Computed values

1. In2Al4As3Bi3 [P3m1, No. 156]: PET-OMAD-S+D3(BJ) (machine-learned potential) wavenumber of the lowest-lying optical phonon at the Brillouin zone centre (negative if imaginary) 21.22 cm^-1
2. ZrTi2N3 [Immm, No. 71]: r2SCAN C11 495 GPa, C12 137 GPa, C13 177 GPa, C22 576 GPa, C23 141 GPa, C33 489 GPa
3. CeAuPb [P63/mmc]: r2SCAN max. atomic-sphere spin moment ms 1.13 Bohr magnetons
4. Rh2Nb4O15 [C2/c, No. 15]: r2SCAN formation energy from the elements -2.08 eV per atom